When GdBi2O4Cl in #123 is calculated with r²SCAN+rVV10, the net moment is 0.00 μB/formula unit.
When FeSnF4 (iron tin fluoride) in #79 is calculated with r²SCAN+U (remark: the magnetic order is undecided), the total spin moment is 4.00 μB/formula unit.
We ran vdW-DF-cx on tin sesquioxide in #148 and found that its magnetic moment is 0.00 μB per formula unit.
When Hf2ZnC (hafnium zinc carbide) in #63 is calculated with r2SCAN meta-GGA, the magnetic moment is 0.00 μB per formula unit.
When LaRhAl2 intermetallic in #63 is calculated with r2SCAN meta-GGA, the total spin moment is 0.00 μB/formula unit.
We ran r2SCAN meta-GGA on AgCrTiS4 (silver chromium titanium sulfide) in #1 and found that its net magnetic moment is 0.00 μB per formula unit.
We ran DFT (PBEsol) on indium monotelluride in #225 and found that its net moment per formula unit is 0.00 μB.
We ran HSE06 hybrid DFT on Nd6C3F2 in #12 (remark: 4f moments left out) and found that its net moment per formula unit is 0.00 μB.
We ran PBE+U on Ag6Mn2O7 (silver manganese oxide) in #13 (remark: another spin order may be lower) and found that its total magnetic moment is 6.0 μB per formula unit.
When CaReO4 in I41/a is calculated with r2SCAN meta-GGA, the total magnetic moment is 0.00 μB/formula unit.
When CrP2O7 in #2 is calculated with r²SCAN+U, the net magnetic moment is 2.0 μB/formula unit.
We ran DFT (PBE) on Ti4Co5Ni intermetallic in #123 and found that its total magnetic moment is 0.89 μB/formula unit.